Computed values

Crystal & Space group & Functional & Remark & Bulk over shear modulus & Longitudinal sound speed [km/s] & Transverse sound speed [km/s] & Mean sound speed [km/s] & Debye temperature [K] & Minimum lattice thermal conductivity [W/(m K)] \\
\hline
monoclinic YFe₃Al₉ & C2/m & r²SCAN & metallic, and in good metals electrons carry most of the heat & 1.32 & 7.28 & 4.47 & 4.93 & 595 & 1.5 \\
monoclinic Ca₂GeP₂ & P2₁/c & r²SCAN & - & 1.60 & 5.48 & 3.20 & 3.55 & 373 & 0.82 \\
orthorhombic Ba(OCN)I & Pnma & r²SCAN & - & 2.09 & 3.38 & 1.83 & 2.04 & 211 & 0.47 \\
cubic Cr₃Ga & Pm-3n & r²SCAN & metallic, and in good metals electrons carry most of the heat & 1.31 & 5.34 & 3.29 & 3.63 & 445 & 1.1 \\
ZnRh2O4 & Fd-3m & r²SCAN & - & 3.20 & 6.29 & 2.96 & 3.33 & 445 & 1.4 \\
Ca4PtGe3 & Pmm2 & r²SCAN & metallic, and in good metals electrons carry most of the heat & 1.76 & 4.35 & 2.47 & 2.75 & 281 & 0.61 \\
monoclinic ScAu₈Zn₂ & C2/m & r²SCAN & metallic, and in good metals electrons carry most of the heat & 4.34 & 3.37 & 1.41 & 1.60 & 185 & 0.52 \\
monoclinic La(CN₂)Cl & P2₁/m & r²SCAN & - & 2.14 & 5.50 & 2.95 & 3.29 & 388 & 1.0 \\
MnAuTe4 & P2/m & r2SCAN+rVV10 & metallic, and in good metals electrons carry most of the heat & 1.51 & 2.81 & 1.67 & 1.85 & 182 & 0.37 \\
tetragonal Na₄OBr₂ & I4/mmm & r²SCAN & - & 1.67 & 4.14 & 2.39 & 2.65 & 285 & 0.65 \\
tetragonal BiCu₃S₄ & I-42m & r²SCAN & metallic, and in good metals electrons carry most of the heat & 3.89 & 4.30 & 1.88 & 2.12 & 232 & 0.60 \\
trigonal BaMgCr₂O₈ & P-3m1 & r²SCAN & - & 2.26 & 5.40 & 2.85 & 3.18 & 381 & 1.0 \\
cubic YRh₇ & Fm-3m & r²SCAN & metallic, and in good metals electrons carry most of the heat & 1.85 & 5.83 & 3.27 & 3.64 & 441 & 1.1 \\
orthorhombic Ni₂NbBO₆ & Pnma & r2SCAN+U & - & 2.13 & 7.65 & 4.11 & 4.59 & 638 & 1.9 \\
hexagonal Gd₃Au₇Sn₃ & P6₃/m & r²SCAN & metallic, and in good metals electrons carry most of the heat & 3.90 & 3.09 & 1.35 & 1.53 & 163 & 0.42 \\
monoclinic La₂Rh₂Si & C2/c & r²SCAN & metallic, and in good metals electrons carry most of the heat & 4.06 & 3.86 & 1.66 & 1.88 & 201 & 0.52 \\
Hf2Rh3In2 & R-3m & r²SCAN & metallic, and in good metals electrons carry most of the heat & 2.53 & 4.44 & 2.26 & 2.53 & 285 & 0.71 \\
tetragonal CaZn₂In₂ & I4/mmm & r²SCAN & metallic, and in good metals electrons carry most of the heat & 1.99 & 3.95 & 2.17 & 2.42 & 256 & 0.58 \\
trigonal BiHfSbO₆ & P-31c & r²SCAN & - & 2.19 & 5.36 & 2.86 & 3.19 & 396 & 1.1 \\
leiteite zinc metaarsenite & - & r2SCAN+rVV10 & - & 1.81 & 3.84 & 2.16 & 2.41 & 297 & 0.78 \\
trigonal Pt₃Cu₂Zn & P-3m1 & r²SCAN & metallic, and in good metals electrons carry most of the heat & 3.72 & 4.24 & 1.89 & 2.13 & 266 & 0.78 \\
monoclinic La₄PdSe₂S & P2/m & r2SCAN+rVV10 & metallic, and in good metals electrons carry most of the heat & 2.37 & 4.20 & 2.18 & 2.44 & 241 & 0.52 \\
WMoF6 & R-3 & r2SCAN+U & - & 1.62 & 2.88 & 1.68 & 1.86 & 228 & 0.59 \\
tetragonal Sn₄SbTe₃ & I4/mmm & r2SCAN+rVV10 & metallic, and in good metals electrons carry most of the heat & 2.03 & 3.51 & 1.91 & 2.13 & 203 & 0.42 \\